crystal, space group, case, theory, calculated bandgap energy [eV]
TaTi2S5Se, "P3m1, trigonal", -, LDA, 0.0
BaSrRu2O6, "P6_3/mmc, hexagonal", 6 GPa, r²SCAN, 0.0
SrPd2Sn4, "Pnma, orthorhombic", -, r²SCAN, 0.0
BaGaSnH, P3m1, -, HSE06, 0.8
Yb3Cu4Si4, "Immm, orthorhombic", -, r²SCAN, 0.0
sodium hexafluorotitanate, "P-31m, trigonal", same cell size and shape as Na2ZrF6, HSE06, 7.0
Mg5AgIn6, "Immm, orthorhombic", -, r²SCAN, 0.0
Sc7V9O24, P1, -, HSE06, 2.5